- Mg3TeSe2 (Cc, No. 9), Va_Te center: r²SCAN+rVV10 with HSE06 band edges (remark: further charges may be stable) number of unpaired electrons (q = +2) 0.00, number of unpaired electrons (q = 0) 0.00, number of unpaired electrons (q = -1) 1
- MgSb3 (Cmcm, No. 63): r²SCAN+rVV10 Fermi-level density of states g(EF) in the presence of SOC 0.54 per eV per atom